[MACE-MPA-0 (machine-learned potential)] Rb4HIBr2 (P2/m, #10): cell volume (Z = 1) = 327.1 Å³, volume per atom = 40.88 Å³
[r2SCAN+rVV10] PaO2F (P21/c): cell volume (Z = 4) = 214.9 Å³
[r2SCAN+rVV10] TiNiAl4 (F222): cell volume (Z = 4) = 353.0 Å³
[GGA-PBE] Mg2C2O3Se3 (C2, #5): cell volume = 411.3 Å³, number of atoms in the cell = 20